| Crystal | Space group | Method | Remark | Result |
|---|---|---|---|---|
| Cr1 Fe3 Ir3 V1 | P-6m2 | PBEsol | doubtful | volume of the unit cell (8 atoms) 97.39 Å³; volume per atom 12.17 Å³ |
| Co1 La1 O6 Po1 | P312 | PBEsol | - | volume of the unit cell 121.5 Å³; number of atoms in the cell 9 |
| Cd1 F8 Sr3 | C2/m | PBEsol | - | volume of the unit cell (24 atoms) 365.6 Å³; volume per atom 15.23 Å³ |
| Ba6Mg2MnThMo2O18 | Immm | r2SCAN | - | volume of the unit cell 838.2 Å³; number of atoms in the cell 60 |
| Bi2 N1 Ti6 | P-3m1 | r2SCAN | - | volume of the unit cell (9 atoms) 151.0 Å³ |
| Bi4Te5S | Cm | r2SCAN+rVV10 | - | volume of the unit cell (20 atoms) 672.4 Å³; volume per atom 33.62 Å³ |
| Al3 As5 Ga1 Tl1 | Imm2 | GFN1-xTB (tight binding) | - | volume of the unit cell 489.1 Å³; number of formula units Z 2 |
| Li1 O8 Ti4 | F-43m | r2SCAN | - | volume of the unit cell 587.1 Å³; number of atoms in the cell 52; volume per atom 11.29 Å³ |
| Hg2CuTi-type Ti2CoSi | - | MACE-MPA-0 (machine-learned potential) | - | volume of the unit cell (16 atoms) 215.7 Å³ |
| RbUGeO5 | C2/c | r2SCAN+U | - | volume of the unit cell 528.3 Å³; number of formula units Z 4 |
| Hf1 Ni7 | P-6m2 | PBEsol | - | volume of the unit cell (8 atoms) 91.64 Å³ |
| Tl3Ce2YSe6 | C2/m | r2SCAN+rVV10 | - | volume of the unit cell 724.3 Å³; number of formula units Z 2 |
| BeSe | P63mc | HSE06+D3 | - | volume of the unit cell (4 atoms) 65.56 Å³ |
| Rh | Fm-3m | BEEF-vdW | - | volume of the unit cell (4 atoms) 57.20 Å³ |
| As1 Se2 Te2 Y1 | P-6m2 | PBE+D3(BJ) | - | volume of the unit cell (Z = 1) 161.6 Å³; volume per atom 26.94 Å³ |
| Y3FeAl3Sn2 | P-62m | r2SCAN | - | volume of the unit cell 193.9 Å³; number of atoms in the cell 9 |
| C18H16N4Pt | C2/c | r2SCAN+rVV10 | - | volume of the unit cell (156 atoms) 1507 Å³; volume per atom 9.660 Å³ |
| Ge1 Hg2 O6 Si1 | R-3 | HSE06 | - | volume of the unit cell (hexagonal axes) 301.5 Å³; number of atoms in the cell 30; volume per atom 10.05 Å³ |
| Pb1 Se1 Sn4 Te4 | I4mm | optB88-vdW | - | volume of the unit cell 686.8 Å³; number of atoms in the cell 20; volume per atom 34.34 Å³ |
| P | I4/mmm | r2SCAN+rVV10 | - | volume of the unit cell 64.72 Å³; number of atoms in the cell 4; volume per atom 16.18 Å³ |
| Al1 Ga2 Hf2 | Fdd2 | PBEsol | - | volume of the unit cell 688.4 Å³; number of atoms in the cell 40 |
| Al1 N3 Sc2 | P-3m1 | MACE-MPA-0 (machine-learned potential) | - | volume of the unit cell (Z = 1) 63.04 Å³ |
| Ge1 Hf1 O4 | P-4m2 | r2SCAN | - | volume of the unit cell 62.82 Å³; number of atoms in the cell 6 |
| Co2 Ga3 Na1 | Cmcm | r2SCAN | - | volume of the unit cell 396.5 Å³; number of atoms in the cell 24 |